First-principles data

We ran optB88-vdW on MoTc7As15Te (Pm) and found that its cell volume V is 439.2 Å³ and its number of formula units Z is 1.

We ran PBEsol on B31 nickel monosilicide and found that its cell volume V is 94.40 Å³ and its number of atoms in the cell is 8.